DFT results

Na2In in I4/mcm, no. 140 | PBEsol | mean atomic volume: 31 Å3/atom
Li2AcSbS4 in C2 | r²SCAN with spin-orbit coupling | uniaxial spin fraction at the CB edge (r2SCAN): 100 % | spin splitting at the bottom of the conduction band with the r2SCAN meta-GGA: 60 meV | uniaxial share of the spin texture around the valence band maximum, calculated with r2SCAN: 81 % | valence-band-edge spin splitting calculated with r²SCAN: 10 meV | linear spin-splitting coefficient at the conduction band minimum (r2SCAN): 0.98 eV Å
KPt2B2H in P4/mmm, no. 123 | r2SCAN | mean atomic volume: 16 Å3/atom
NaSrAu4 in Imm2, no. 44 | PBEsol with the coupling to phonons | γ: 4.84 mJ/(mol K²)